1. Zr₂₅O₃₀SeS₁₉ in I4: HSE06 total spin moment 0.00 μB/formula unit
2. GdClF₂ in Cmcm: r2SCAN total spin moment 7.0 μB/formula unit
3. Pb₂ZnCoGe₂O₈ in P3: r2SCAN+U (remark: the magnetic order is undecided) total spin moment 3.00 μB/formula unit
4. SrPrAl₄ in F4̄3m: r2SCAN (remark: 4f moments left out) total spin moment 0.00 μB/formula unit
5. WReS₃Se in P3m1: LDA total spin moment 0.48 μB/formula unit
6. Mn₂TlPb₂As₂ in I4mm: r2SCAN total spin moment 0.00 μB/formula unit
7. La₂SnO in P4/nmm: r2SCAN total spin moment 0.00 μB/formula unit
8. AgTi₂S₄ in P3m1: vdW-DF-cx total spin moment 0.00 μB/formula unit